{"compound": "Pd2Mg9Sr", "space_group": "I41/amd", "method": "r2SCAN", "principal EFG component V_zz at the Sr site [×10²¹ V/m²]": -1.22, "asymmetry parameter η of the Sr EFG tensor": 0.00, "abs(C_Q) for Sr [MHz]": 9.00, "highest pure quadrupole resonance frequency of strontium [MHz]": 1.50, "principal EFG component V_zz at the Pd site [×10²¹ V/m²]": -2.07, "asymmetry parameter η of the Pd EFG tensor": 0.10}
{"compound": "NbAgCs2S4", "space_group": "Fddd", "method": "r2SCAN", "density [g/cm³]": 3.72, "E_compound − E_competing phases [meV/atom]": -46, "atomisation energy per atom [eV/atom]": 4.04}